DFT (PBEsol) gives K2MgZnF6 (space group Fm-3m) a shear sound speed (polycrystalline) of 3.359 km s⁻¹ and a Debye temperature derived from elastic moduli of 473.9 K.

r2SCAN+rVV10 gives the (001) surface of Zn3SbTe2 (space group Cc) a γ_surf of 0.43 J/m².

r2SCAN meta-GGA gives La3NiGe2 (space group Pnma) a total magnetic moment per atom of 0.15 μB/atom.

G0W0 from r2SCAN (with r2SCAN's spin-orbit coupling added) gives tetragonal YPO4 a smallest direct bandgap in single-shot GW (G₀W₀) with spin–orbit effects of 9.29 eV and a calculated difference between the direct and fundamental band gaps (G0W0+SOC) of 0.04 eV.

r2SCAN meta-GGA gives NbFeGa (space group Imma) a B0 of 163 GPa.

r2SCAN+U predicts that K2Co2PtO6 (space group C2/m) has a mh* along b of 2.8 m₀, a hole eff. mass (3° from a) of 3.4 m₀ and a valence-band hole effective mass at an angle of 3° to the reciprocal axis c* of 6.2 m₀.

HSE06 hybrid DFT predicts that BaMgAlSn2 (space group I-4m2) (remark: without LO-TO splitting) has an ω_max(Γ) of 245 cm-1.

r2SCAN meta-GGA predicts that LaSnF7 (space group P21) has an n-type DOS effective mass of 0.94 m₀, an effective density of states at the conduction band edge at 300 K of 2.3e+19 cm^-3, an energy offset of the second conduction band from the first of 0.39 eV, a hole effective mass of 22 m₀, a valence band DOS mass of 18 m₀ and a Nv at 300 K of 1.9e+21 cm^-3.